1. intermetallic IrPdIn₂ (Fm3̄m, #225): DFT (r2SCAN) absorptive part of the interband relative permittivity at 3 eV 9.8, absorptive part of the interband relative permittivity at 5 eV 8.7
2. Sr₂Pd₆BiSb (strontium palladium bismuth antimonide) (C2/m, #12): DFT (r2SCAN) absorptive part of the interband relative permittivity at 0.5 eV 32, absorptive part of the interband relative permittivity at 0.75 eV 19, absorptive part of the interband relative permittivity at 1 eV 19, absorptive part of the interband relative permittivity at 1.25 eV 24, absorptive part of the interband relative permittivity at 1.5 eV 22, absorptive part of the interband relative permittivity at 2 eV 16